Calculated properties

Compound	Symmetry	Theory	Electron mass in the lightest direction [mₑ]	Electron mass in the heaviest direction [mₑ]	Electrons' distance to the next band at their edge [eV]	Electrons' least distance to the next band, among the states near their edge [eV]	Distance from the electrons' edge to the other spin's [eV]	Hole mass in the lightest direction [mₑ]
SiAs4S8	F-43m	r2SCAN+rVV10	0.36	0.36	1.03	0.93	0.00	0.64